DFT results

Crystal	Space group	Functional	Result
Al2ScInN4	P4mm, #99	r²SCAN	unit cell volume 82.93 Å³; number of formula units Z 1
FePt2Ag	P4/mmm	r²SCAN	unit cell volume 60.40 Å³; number of atoms in the cell 4